| Crystal | Symmetry | Functional | Remark | Result |
|---|---|---|---|---|
| Gd-Co-Sn compound GdCo2Sn4 | #62 | PBE+U | - | unit-cell volume 564.5 Å³; number of formula units Z 4 |
| DyFe2SiC | #63 | GGA-PBE | - | unit-cell volume 263.4 Å³; number of formula units Z 4 |
| YSn | P21/m | MACE-MPA-0 (machine-learned potential) | - | unit-cell volume 110.6 Å³; number of atoms in the cell 4 |
| Ra3Ac4O9 | R3 | r²SCAN | - | unit-cell volume (hexagonal axes, Z = 3) 1056 Å³; volume per atom 21.99 Å³ |
| Ta-Ru compound TaRu3 | #221 | GGA-PBEsol | - | unit-cell volume (Z = 1) 57.31 Å³ |
| Mg-La-Cu-Al compound MgLa2Cu3Al4 | #115 | r²SCAN | - | unit-cell volume 198.7 Å³; number of formula units Z 1; volume per atom 19.87 Å³ |
| B20 FeGe | #198 | r2SCAN+rVV10 | - | unit-cell volume (8 atoms) 101.4 Å³ |
| K2MgGeSeS3 | #8 | MS-B86bl | - | unit-cell volume 426.3 Å³; number of formula units Z 2 |
| SrPdAuSiGe | #5 | HSE | - | unit-cell volume 198.3 Å³; number of atoms in the cell 10; volume per atom 19.83 Å³ |
| Na2AuClBr2 | P3m1 | GGA-PBEsol | - | unit-cell volume (Z = 1) 143.3 Å³ |
| CaY2F8 | P4/mmm | r²SCAN | - | unit-cell volume 158.1 Å³; number of atoms in the cell 11 |
| GeSi7 | R3 | PET-OMAD-S (machine-learned potential) | - | unit-cell volume (hexagonal axes) 438.3 Å³; number of formula units Z 3 |
| SnSiSe3 | #148 | r²SCAN | doubtful: it relaxed to a cell whose proportions differ from the given one's by over 8% | unit-cell volume (hexagonal axes, 30 atoms) 812.4 Å³; volume per atom 27.08 Å³ |
| CaPb3Ge2O8 | C2 | PET-OMat-S (machine-learned potential) | - | unit-cell volume (28 atoms) 453.7 Å³ |
| Ag3Au2Bi | R32 | PET-OMat-S (machine-learned potential) | - | unit-cell volume (hexagonal axes) 359.5 Å³; number of formula units Z 3; volume per atom 19.97 Å³ |
| BaMg5P4 | P-3m1 | r²SCAN | - | unit-cell volume 221.9 Å³; number of atoms in the cell 10 |
| rocksalt YS | #225 | PET-OMAD-S (machine-learned potential) | - | unit-cell volume 162.6 Å³; number of formula units Z 4 |
| wurtzite GaSb | - | GGA-PBEsol | - | unit-cell volume 114.0 Å³; number of formula units Z 2; volume per atom 28.50 Å³ |
| ScCrGe2 | Pbam | r²SCAN | - | unit-cell volume (Z = 12) 802.1 Å³; volume per atom 16.71 Å³ |
| triclinic CuWO4 | - | GGA-PBE | - | unit-cell volume 143.5 Å³; number of formula units Z 2; volume per atom 11.96 Å³ |
| ordered Si0.5Sn0.5 | #166 | LDA | - | unit-cell volume (hexagonal axes, 12 atoms) 315.7 Å³; volume per atom 26.30 Å³ |
| TiVO4 (titanium vanadium oxide) | #31 | GGA-PBEsol | - | unit-cell volume (Z = 2) 120.5 Å³ |
| ZnPt2Ga | I4/mmm | WC | - | unit-cell volume 114.9 Å³; number of atoms in the cell 8 |
| Hf2Ta4C5 (hafnium tantalum carbide) | #5 | r²SCAN | - | unit-cell volume (Z = 2) 274.8 Å³ |
| SrPdBi2O6 (strontium palladium bismuth oxide) | #146 | GGA-PBEsol | - | unit-cell volume (hexagonal axes) 443.7 Å³; number of atoms in the cell 30 |
| InGaSb2Se2 | #6 | HSE06+D3(BJ) | - | unit-cell volume 176.5 Å³; number of formula units Z 1 |
| InAl3BN5 | R3m | GGA-PBEsol | - | unit-cell volume (hexagonal axes, Z = 3) 314.9 Å³ |
| Y3TaO7 (yttrium tantalum oxide) | #20 | GGA-PBEsol | - | unit-cell volume 576.5 Å³; number of atoms in the cell 44 |
| Ta-Rh compound TaRh | #63 | MACE-MPA-0 (machine-learned potential) | - | unit-cell volume 129.2 Å³; number of formula units Z 4 |
| orthorhombic Sc2Mo3O12 | - | HSE | - | unit-cell volume 1249 Å³; number of atoms in the cell 68; volume per atom 18.37 Å³ |
| SrZrO3 (strontium zirconium oxide) | #148 | r2SCAN+rVV10 | - | unit-cell volume (hexagonal axes) 447.1 Å³; number of formula units Z 6 |
| Au | #225 | GGA-PBEsol | - | unit-cell volume (4 atoms) 69.09 Å³; volume per atom 17.27 Å³ |